DFT results

HoAs₂O₄I (P4/mmm, #123)
functional: PBEsol+SOC
remark: another spin order may be lower
total magnetic moment: 3.86 μB per formula unit

ZrMoGe (Pnma)
functional: DFT-r2SCAN
total magnetic moment: 0.00 μB per formula unit